Simulation summary

Hg0.625Cd0.375S0.9375Se0.0625/HgxCd1−xS (x = 0.5) heterojunction, (001) orientation, at the in-plane lattice constant of InP
functional: HSE06 with spin–orbit coupling
conduction band offset (second layer relative to the first layer): 0.156 eV
valence band offset (first layer relative to the second layer): 0.112 eV
computed energy gap of the first layer: 0.893 eV
computed energy gap of the second layer: 1.161 eV

C10H11F3O2S (P21)
functional: r²SCAN+rVV10
average electron effective mass: 2.20 mₑ